Task: estimate the r2SCAN+rVV10 result for As1 Ba2 Cl1 (P3m1, No. 156).
Answer: conventional cell volume (Z = 2) 289.8 Å³

Q: What does GGA-PBEsol give for Mg4Cu2S5O (C2/m)?
A: The conventional cell volume (Z = 2) is 398.6 Å³.